[DFT (r2SCAN)] Pt2Ti [I4/mmm, #139]: unit cell volume = 93.48 Å³, number of formula units Z = 2
[DFT (LDA)] Fe8Mo2TiW [P3m1, #156]: unit cell volume = 136.8 Å³, number of formula units Z = 1, volume per atom = 11.40 Å³
[DFT (PBEsol)] AlO3Sc [C2/m, #12]: unit cell volume (Z = 4) = 224.3 Å³, volume per atom = 11.22 Å³
[DFT (PBEsol)] Ti4CN3 [R-3m]: unit cell volume (hexagonal axes, Z = 3) = 226.9 Å³
[optPBE-vdW] GeLi3 [Immm, #71]: unit cell volume (Z = 2) = 120.8 Å³, volume per atom = 15.10 Å³
[DFT (PBEsol)] SnV4W [Cmmm, #65]: unit cell volume = 176.2 Å³, number of atoms in the cell = 12
[DFT (PBEsol)] PtRhCuAl [P42/mmc]: unit cell volume = 105.4 Å³, number of atoms in the cell = 8, volume per atom = 13.17 Å³
[r2SCAN-L] BaCd2PtSi [I4mm, #107]: unit cell volume (10 atoms) = 240.8 Å³, volume per atom = 24.08 Å³
[hybrid DFT (HSE06)] C4NbSiTi2 [Pm, #6] (remark: doubtful: a reported test of magnetic order or of stability may not show what is said of it): unit cell volume = 184.6 Å³, number of atoms in the cell = 16
[r2SCAN+rVV10] Cs3ZrTeI5 [Cmmm]: unit cell volume (Z = 4) = 1886 Å³, volume per atom = 47.16 Å³
[SevenNet-l3i5+D3(BJ) (machine-learned potential)] Bi2S2Sb2Se3Te [Cm, #8]: unit cell volume = 545.4 Å³, number of formula units Z = 2, volume per atom = 27.27 Å³
[r2SCANh] B3CsO5 [P212121, #19]: unit cell volume = 489.6 Å³, number of atoms in the cell = 36
[DFT (r2SCAN)] Ga3NiSi2Y3 [P-62m, #189]: unit cell volume = 168.1 Å³, number of formula units Z = 1
[r2SCAN+U] LaMnO4Rh [Pnma, #62]: unit cell volume = 340.5 Å³, number of atoms in the cell = 28
[DFT (PBEsol)] CaMgScAg3 [I4/mmm]: unit cell volume = 491.1 Å³, number of atoms in the cell = 24
[MACE-MPA-0 (machine-learned potential)] LuO3Sc [R-3c, #167]: unit cell volume (hexagonal axes) = 405.1 Å³, number of formula units Z = 6